When La6ZnAl3 (P21/m) is calculated with DFT-r2SCAN, the bulk modulus is 39 GPa.
When Ga3As2Sb (P3m1) is calculated with DFT-r2SCAN, the bulk modulus is 63 GPa.
When WCr2Rh9 (R3m) is calculated with DFT-r2SCAN, the bulk modulus is 257 GPa.
When Be3CdPo4 (I-42m) is calculated with r²SCAN+rVV10, the bulk modulus is 48 GPa.